First-principles data

With r2SCAN meta-GGA, we obtain for hexagonal YSeF (space group P6₃/mmc, No. 194) a cell volume of 256.7 Å³ and a number of atoms in the cell of 12. With r2SCAN meta-GGA, we obtain for monoclinic GaAlGeO₅ (space group Pc, No. 7) a unit cell volume of 376.9 Å³, a number of formula units Z of 4 and a volume per atom of 11.78 Å³. Calculations on zinc-blende MgTe with r2SCAN meta-GGA yield a volume of the unit cell (8 atoms) of 270.5 Å³. Calculations on NaCl-type RbBr with PBEsol, at 300 K with vibrations, on the crystal relaxed again in that yield a unit cell volume of 332.6 Å³ and a number of atoms in the cell of 8. Calculations on Na2LiH2At (space group I4/mmm) with DFT (PBEsol) yield a unit cell volume of 218.0 Å³ and a number of atoms in the cell of 12. With r2SCAN meta-GGA, we obtain for orthorhombic Ta₇In (space group Cmmm, No. 65) a conventional cell volume of 295.5 Å³ and a number of formula units Z of 2. Calculations on triclinic (SeBr₃)(IBr₂) (space group P1̄, No. 2) with r2SCAN+rVV10 yield a conventional cell volume of 489.3 Å³ and a number of formula units Z of 2. With r2SCAN meta-GGA, we obtain for orthorhombic CePd₂Al (space group Pnma, No. 62) a volume of the unit cell of 311.7 Å³ and a number of formula units Z of 4. Calculations on tetragonal Sr₂CdNBi (space group P4/mmm, No. 123) with r2SCAN meta-GGA yield a volume of the unit cell (Z = 1) of 128.0 Å³ and a volume per atom of 25.61 Å³. Calculations on Sc2Ti6As3P (space group Amm2) with PET-OMAD-S (machine-learned potential) yield a volume of the unit cell (24 atoms) of 385.8 Å³ and a volume per atom of 16.07 Å³. Calculations on Zr4W (space group I4/m) with WC yield a unit-cell volume of 208.0 Å³ and a number of atoms in the cell of 10. With rigid-ion Morse (force field), we obtain for triclinic CaGe₂O₅ (remark: doubtful) a volume of the unit cell (16 atoms) of 189.1 Å³. Calculations on rhombohedral TlAsF₆ (space group R3̄, No. 148) with PET-MAD-S 1.6 (machine-learned potential) yield a volume of the conventional unit cell (hexagonal axes) of 365.5 Å³ and a number of atoms in the cell of 24. Calculations on KAgF6 (space group R-3m) with r2SCAN meta-GGA (remark: doubtful: two programs disagree under PBEsol) yield a volume of the conventional unit cell (hexagonal axes) of 356.5 Å³ and a number of formula units Z of 3. With r2SCAN meta-GGA, we obtain for hexagonal LaRh₆GeAs₃ (space group P6̄m2, No. 187) a unit cell volume of 174.5 Å³ and a number of atoms in the cell of 11. With PET-MAD-S 1.6 (machine-learned potential), we obtain for NbVN2 (space group P-6) a conventional cell volume (12 atoms) of 126.5 Å³.